{"formula": "La3RhSn", "sg": "Pnma", "xc": "r2SCAN meta-GGA", "hyperbolic window width ΔE [eV]": 0.00, "CIELAB chroma": 4, "perceptual lightness L*": 76, "a* value": 4, "b*": 3, "plasma energy (minimum over polarisation directions) [eV]": 1.16}
{"formula": "Sc2CoIn", "sg": "P4/mmm", "xc": "r²SCAN+rVV10", "hyperbolic window width ΔE [eV]": 0.00, "CIELAB chroma": 5, "perceptual lightness L*": 73, "a* value": 0.00, "b*": -5, "plasma energy (minimum over polarisation directions) [eV]": 3.12}
{"formula": "CoMnB3", "sg": "Cmcm", "xc": "r2SCAN meta-GGA", "hyperbolic window width ΔE [eV]": 0.00, "CIELAB chroma": 5, "perceptual lightness L*": 78, "a* value": 0.00, "b*": 5, "plasma energy (minimum over polarisation directions) [eV]": 2.41}
{"formula": "WSi", "sg": "P-6m2", "xc": "r2SCAN meta-GGA", "hyperbolic window width ΔE [eV]": 0.00, "CIELAB chroma": 3, "perceptual lightness L*": 67, "a* value": 3, "b*": 0.0, "plasma energy (minimum over polarisation directions) [eV]": 3.58}